First-principles data

| Formula | Space group | Theory | Elastic constant (C44) [GPa] | Elastic constant (C55) [GPa] | Elastic constant (C66) [GPa] | Elastic constant (C15) [GPa] | Elastic constant (C25) [GPa] | Elastic constant (C35) [GPa] |
|---|---|---|---|---|---|---|---|---|
| SrBiSe3 | C2/m, no. 12 | r2SCAN+rVV10 | 8.0 | 10.5 | 8.8 | -5.1 | 0.4 | 4.6 |